Computed values

HSE06 run on CdCsTbTe3 [Cmcm] (remark: 4f levels left out) finished: calculated E_g = 2.18 eV
r2SCAN run on Sc5ZrAg4 [P4/mmm] finished: V_zz(Zr) = 3.18 ×10²¹ V/m², asymmetry parameter of the electric field gradient at Zr = 0.00, absolute value of eQV_zz/h at the zirconium nucleus = 13.5 MHz, highest zero-field quadrupole resonance frequency of the Zr nuclei = 4.06 MHz
r²SCAN+U run on Be4NiO5 [Cmc21] finished: ρ = 3.93 g/cm³, energy above the convex hull of competing phases = 32 meV atom⁻¹
r2SCAN run on Ge8Ni7Pt [Cm], substitutional Ag impurity at the Ni site (AgNi) (site 4 of 5), 1 out of 14 finished: unit cell dimension a = 10.77 Å, lattice parameter b = 7.050 Å, cell parameter along the c axis = 5.914 Å, average nearest-neighbor distance at the 10-coordinate dopant site = 2.689 Å, relative change in volume per atom = 2.341 %
r²SCAN with HSE06 band edges run on high-temperature clinoenstatite (MgO3Si), Si on the Mg site (SiMg), Wyckoff position 4e (0, 0.1, 0.25), at the chemical potential limit most favorable to the defect (remark: further charges may be stable) finished: midgap formation energy = 1.55 eV
r2SCAN run on Y3Ir2Zn9 [Immm] finished: free-carrier plasma energy without interband screening = 3.62 eV, lowest of the three principal unscreened plasma energies = 2.69 eV, first (lowest) plasmon energy = 13.92 eV, plasmonic figure of merit −ε′/ε″ at 633 nm = 0.62, solar absorptance α_s (opaque) = 36 %, light transmittance τ_v of a 10 nm layer = 32 %
r²SCAN shifted to the HSE06 gap run on Ba2Cu5LaS6 [C2/m] finished: long-wavelength refractive index = 2.59, ε_∞ = 6.73, RI at 589 nm = 2.85, long-wavelength Δn = 0.089, birefringence (λ = 589 nm) = 0.106, direct absorption onset at α = 1 μm⁻¹ = 2.36 eV
r2SCAN run on BiPdPtSbSc2 [I212121], temperature: 300, grain: 50 finished: highest principal lattice thermal conductivity (LTC) at 300 K from an r2SCAN phonon BTE calculation = 7.56 W m⁻¹ K⁻¹, directionally averaged lattice thermal conductivity κ_l at 300 K for a monoisotopic composition (Peierls–Boltzmann equation, r2SCAN) = 7.30 W m⁻¹ K⁻¹, four-phonon contribution to the total scattering rate of heat-carrying phonons at 300 K (BTE, r2SCAN) = 4.1 %, phonon mean free path at which the normalized cumulative κ_L reaches 0.5 (BTE with r2SCAN, T = 300 K) = 105.2 nm, phononic thermal conductivity κ_ph parallel to the crystallographic a axis at 300 K from the BTE at the r2SCAN level = 7.56 W m⁻¹ K⁻¹, BTE-calculated b-direction phonon thermal conductivity κ_ph at 300 K in r2SCAN = 7.38 W m⁻¹ K⁻¹
r2SCAN run on Au3IrZn6 [P21/m] finished: average Bader charge of Ir = -0.99 e, average Bader charge of Au = -0.62 e, average Bader charge of Zn = 0.48 e
SCAN run on B6P [R-3m] finished: formation enthalpy = -0.33 eV atom⁻¹; vs experimental value: formation enthalpy -129.7 kJ/mol, or -0.19204 eV/atom (298 K, from white phosphorus; uncertainty up to 25 kcal/mol; assumed Debye temperature used, vapour equilibrium)
r²SCAN shifted to the HSE06 gap run on InNaS4Si [Cmcm] finished: calculated absorption onset energy minus bandgap = 0.62 eV, direct absorption onset at α = 10 μm⁻¹ = 4.42 eV, absorption coefficient at 589 nm from direct transitions = 0.00 per μm, ideal PCE at 0.5 μm absorber thickness (direct transitions only) = 2.3 %
r²SCAN+rVV10 run on H4O8P2Sr [P1] finished: average atomic basin volume of strontium from Bader analysis = 16.6 Å3, average atomic basin volume of hydrogen from Bader analysis = 1.4 Å3, average atomic basin volume of phosphorus from Bader analysis = 2.8 Å3, average atomic basin volume of oxygen from Bader analysis = 16.2 Å3
DD-RSH-CAM run on ordered Mg0.8Cd0.2O [I4/m], in the Mg4ZnO5 lattice finished: calculated E_g = 6.06 eV
LDA run on CdSiBi2 [I-42d] finished: lowest zone-centre optic mode frequency (negative when imaginary) = 18.53 cm^-1
r²SCAN+rVV10 run on Cu2Y3 [Cmmm] finished: V/N = 23.9 Å³ per atom
HSE06 run on CsO3 [P21/c] finished: calculated E_g = 3.25 eV
r²SCAN+U run on LuNi7O12 [Im-3] finished: volume-normalised absorption cross-section of a small spherical particle in water over 400–700 nm = 22 μm²/μm³, volume-normalised absorption cross-section of a small spherical particle in water over 700–1350 nm = 13 μm²/μm³
HSE06 with spin–orbit coupling run on Ca2TeO5 [C2/c], electrons finished: Seebeck coefficient α for a doping density of 1e+18/cm³ at 600 K = -504 uV/K, Seebeck coefficient α for a doping density of 1e+19/cm³ at 600 K = -309 uV/K, Seebeck coefficient α for a doping density of 1e+20/cm³ at 600 K = -133 uV/K
r2SCAN run on Mg8PdIn2 [I4/mmm] finished: L* value = 91, a* coordinate in CIELAB color space = 0.00, b* value = -1, CIELAB chroma C* = 1
r2SCAN run on Y2W2O7(TeO3)2 [P-1] finished: effective mass of electrons = 7.30 m₀
rVV10 run on Ba2ScAsS5O [I4mm] finished: calculated E_g = 0.00 eV
r²SCAN+rVV10 run on Ba2Bi3F2Sr4 [I4/mmm] finished: V_zz(Ba) = 2.92 ×10²¹ V/m², asymmetry parameter of the electric field gradient at Ba = 0.00, absolute value of eQV_zz/h at the barium nucleus = 16.7 MHz, highest zero-field quadrupole resonance frequency of the Ba nuclei = 8.34 MHz, V_zz(Sr) = 3.76 ×10²¹ V/m², asymmetry parameter of the electric field gradient at Sr = 0.23
r²SCAN+rVV10 run on Te63Ge13Sn13Si11 glass (remark: a learned potential made the glass; this method failed its lab check; its conductivities tend to be low) finished: Allen–Feldman thermal conductivity κ_AF at 300 K = 0.133 W m⁻¹ K⁻¹, thermal diffusivity κ/(ρc) at 300 K = 0.114 mm²/s
HSE06 run on Li2CaGeO4 [I-42m] finished: lattice thermal conductivity along the a axis at 300 K from the Boltzmann transport equation with HSE06 = 7.19 W m⁻¹ K⁻¹, HSE06-BTE κ_l ∥ b at 300 K = 7.19 W m⁻¹ K⁻¹, lattice part of the thermal conductivity parallel to c at 300 K (Boltzmann transport theory, HSE06 hybrid DFT) = 4.70 W m⁻¹ K⁻¹, phonon mean free path at which the normalized cumulative κ_L reaches 0.5 (BTE with HSE06, T = 300 K) = 19.8 nm, average isotopically pure lattice thermal conductivity at 300 K (BTE, HSE06) = 6.46 W m⁻¹ K⁻¹, four-phonon scattering fraction for heat-carrying phonons at 300 K (BTE, HSE06) = 14.9 %
r²SCAN+rVV10 run on FeVS2 [C2/c] finished: largest atomic magnetic moment = 3.26 Bohr magnetons, saturation magnetic polarisation J_s = 0.00 T
PET-OMat-S (machine-learned potential) run on Cd2PtY [Cmcm] finished: formation enthalpy = -0.65 eV atom⁻¹
HSE06 run on BeFNO3 [R32] finished: calculated lowest direct bandgap = 5.85 eV
r²SCAN+rVV10 run on Sc3Te4 [Pbam] finished: formation enthalpy = -1.46 eV atom⁻¹
r²SCAN with HSE06 band edges run on K2O3Te [P-3], O self-interstitial (O_i), under the most favorable growth conditions for the defect (remark: further charges may be stable) finished: E_f(q = 0, E_F = E_VBM) = 0.69 eV, E_f(q = -1, E_F = E_VBM) = 3.33 eV, E_f(q = -2, E_F = E_VBM) = 7.00 eV
r2SCAN run on fresnoite-type Ba2Ge2O8Ti [P4bm], (110) face, outermost layer Ba, subsurface 2 O, from the bulk band edges finished: surface electron affinity = 1.06 eV
r2SCAN run on DyNiP [P63/mmc] finished: frequency of the highest phonon mode = 383 cm^-1, average phonon frequency = 193 cm^-1, θ_D (from mean phonon frequency) = 371 K, maximum phonon gap = 95 cm^-1, zero-point vibrational energy = 36.0 meV atom⁻¹, constant-volume specific heat (Cv, 298 K) = 0.272 J g⁻¹ K⁻¹
r2SCAN run on CoPdGe2 [Pmc21] finished: bulk elastic modulus = 138 GPa